Calculated properties

A two-dimensional crystal of silver indium chloride (AgInCl4) (C2/m, #12) (2 layers thick) was studied in PBE+D3(BJ), where its cleaving energy equals 0.21 J/m^2.

Within PBEsol+DMFT at 600 K, paramagnetic, Li2CrO3 (C2/m) (double counting: following, kelvin: 600) is found to have a paramagnetic DFT+DMFT gap of 0.0 eV, a largest long-lived local moment of the paramagnet along a single axis from dynamical mean-field theory of 1.9 Bohr magnetons and a largest instantaneous local magnetic moment along one axis from DMFT of 2.31 Bohr magnetons.